Simulation summary

* Mo2P3 in P-6m2, (0001) in-plane biaxial strain of +2.25%: DFT-r2SCAN lowest optical-branch frequency at the BZ center (negative for an imaginary mode) 142.3 cm⁻¹
* tetragonal Pt2MnGa, (112)-oriented surface: DFT-r2SCAN γ_surf 1.3 J/m²
* BiAuOS in C2/m: r²SCAN + SOC (remark: The undoped crystal's own electrons and holes change the coefficient by 10 μV/K or more up to 10²⁰ per cm³ at 300 K, up to 10²⁰ at 600 K and up to 10²⁰ at 900 K, and the second set's often at heavier doping and lower temperature too. Those values hang on the overlap, and on giving electrons and holes the same relaxation time. r2SCAN can close a real gap. HSE06 gives these bands a gap of 0.03 eV) intrinsic thermopower at 300 K 48 μV/K, intrinsic thermopower at 600 K 51 μV/K, intrinsic thermopower at 900 K 46 μV/K
* Nb(110)/single-layer MoS2 junction: r²SCAN+rVV10 (remark: the sheet didn't stay whole) work of adhesion W_adh for rigid separation 2.41 J/m², interlayer spacing at the contact 1.97 Å, work function Φ of the contact 4.68 eV, vacuum level change (sheet-covered minus bare surface) 0.213 eV
* CaPtIrO6 in P-31c: DFT-r2SCAN Ir–O nearest-neighbor distance 1.94 Å, Pt–O nearest-neighbor distance 2.00 Å, Ca–O nearest-neighbor distance 2.37 Å
* TlSbP2Se6 in P21, S_Se defect, 2a (0.34, 0.41, 0.99), allowed μi giving the lowest defect ΔHf: r²SCAN+rVV10 with HSE06 band edges (remark: further charges may be stable) defect formation energy at mid-gap -0.04 eV
* Hf2Ti4Ge3N3 in C2/c: DFT-r2SCAN average Bader volume of Hf 12.9 Å3, average Bader volume of Ti 9.5 Å3, average Bader volume of Ge 21.1 Å3, average Bader volume of N 11.7 Å3
* B6C in R-3m: r²SCAN + SOC (remark: The undoped crystal's own electrons and holes change the coefficient by 10 μV/K or more up to 10²¹ per cm³ at 300 K, up to 10²¹ at 600 K and up to 10²¹ at 900 K, and the second set's often at heavier doping and lower temperature too. Those values hang on the overlap, and on giving electrons and holes the same relaxation time. r2SCAN can close a real gap) σaa/τ at zero doping and T = 300 K 47 ×10¹⁸ per Ω m s, σaa/τ at zero doping and T = 600 K 54 ×10¹⁸ per Ω m s, σaa/τ at zero doping and T = 900 K 62 ×10¹⁸ per Ω m s, c-axis electrical conductivity per relaxation time σ/τ of the undoped material at 300 K 33 ×10¹⁸ per Ω m s, c-axis electrical conductivity per relaxation time σ/τ of the undoped material at 600 K 36 ×10¹⁸ per Ω m s, c-axis electrical conductivity per relaxation time σ/τ of the undoped material at 900 K 39 ×10¹⁸ per Ω m s
* Sr3SbBO3 in P63/mmc: DFT-HSE06 calculated direct gap Eg^dir 3.03 eV
* Rb2KScBr6 in P21/c: r²SCAN+rVV10 occupied Br 4p band center relative to the valence band maximum -0.95 eV
* half-Heusler ZrIrAs: SevenNet-l3i5 (machine-learned potential) formation energy per atom -0.9 eV per atom
* MgCd2ZnTe4 in Pmm2, neutral V_Zn defect, pure-element reservoirs, 32-atom supercell: vdW-DF2 (remark: doubtful: it includes the strain energy of another functional's geometry) defect formation enthalpy ΔHf 1.9 eV
* NaZnAs in P4/nmm: r²SCAN + SOC (remark: The undoped crystal's own electrons and holes change the coefficient by 10 μV/K or more up to 10¹⁸ per cm³ at 900 K, and the second set's often at heavier doping and lower temperature too. Those values hang on the gap, and on giving electrons and holes the same relaxation time. r2SCAN usually makes a gap too narrow) intrinsic thermopower at 600 K -224 μV/K, intrinsic thermopower at 900 K -151 μV/K
* Zr2TiPd4Sb4 in I-42m: r²SCAN + SOC (remark: The undoped crystal's own electrons and holes change the coefficient by 10 μV/K or more up to 10¹⁸ per cm³ at 600 K and up to 10¹⁹ at 900 K, and the second set's often at heavier doping and lower temperature too. Those values hang on the gap, and on giving electrons and holes the same relaxation time. HSE06 gives these bands a gap of 0.79 eV) thermopower S (undoped, a direction, 300 K) 580 μV/K, thermopower S (undoped, a direction, 600 K) 240 μV/K, thermopower S (undoped, a direction, 900 K) 113 μV/K, thermopower S (undoped, c direction, 300 K) -1279 μV/K, thermopower S (undoped, c direction, 600 K) -540 μV/K, thermopower S (undoped, c direction, 900 K) -238 μV/K
* BeZn3Te4 in P-43m, (001) in-plane biaxial strain of -3%: BLYP+D3(BJ)-ATM lowest optical-branch frequency at the BZ center (negative for an imaginary mode) 49.84 cm⁻¹, average high-frequency dielectric constant 8.398, orientationally averaged refractive index in the long-wavelength limit 2.898, birefringence Δn (ne − no) 0.071
* NaSrHfSbO6 in F-43m: DFT-r2SCAN formation energy per atom -2.7 eV per atom
* AgCoRhF6 in P312: r²SCAN+U electron DOS mass mde 8.0 m0, effective density of states for electrons at T = 300 K 5.7e+20 per cm³, energy offset of the next same-spin conduction band 0.03 eV, energy offset to the CBM of the other spin channel 0.01 eV, mh 4.5 m0, hole density-of-states effective mass 4.9 m0
* Cs2PdH4F10 in P21/c: DFT-HSE06 calculated direct gap Eg^dir 4.41 eV, calculated Eg^SOC 4.35 eV
* Ga4In2PSb5 in P3m1, (11-20) plane strained biaxially by +2.4%, remaining dimensions unchanged: MACE-MPA-0 (machine-learned potential) (remark: without LO-TO splitting) top zone-centre optical mode 310 cm⁻¹
* rhombohedral CuInO2(11-20)/cubic GaAs(110) junction: r²SCAN+rVV10 work per unit area to separate the interface into two free surfaces 1.29 J/m², minimum interfacial distance 1.94 Å, interface dipole (ID) -0.663 eV
* Al0.6Ca0.4O1.3 glass: r²SCAN with HSE06's shift (remark: a learned potential made the glass) calculated Tauc gap energy ET 5.390 eV, n (λ = 633 nm) 1.685
* Y3Rh7Ge4 in C2/m: DFT-r2SCAN average Bader volume of Y 14.1 Å3, average Bader volume of Rh 18.7 Å3, average Bader volume of Ge 15.5 Å3
* La8Ir3PtTe4 in R-3m: r²SCAN+rVV10 ρλ product along the least favorable axis 20.7 ×10⁻¹⁶ Ω m²
* AgBiGe2Se6 in C2/c: r²SCAN+rVV10 principal component of the electric field gradient at the germanium site -1.79 ×10²¹ V/m², Ge quadrupolar asymmetry parameter ηQ 0.68, magnitude of the Ge quadrupole coupling constant 8.48 MHz, Ge NQR frequency ν_NQR (highest line) 1.36 MHz